CsCl·2H$_{2}$O [P4mm, tetragonal]; r2SCAN+rVV10; unit-cell volume 118.9 Å³; number of formula units Z 1
MgRuGa [I4mm]; PET-MAD-S 1.6 (machine-learned potential); unit cell volume (Z = 2) 91.65 Å³; volume per atom 15.27 Å³